Co5Ni4Ir (space group P1); r2SCAN; Fermi-level DOS including spin-orbit effects 0.75 per eV per atom; E_coh with spin-orbit coupling 4.78 eV per atom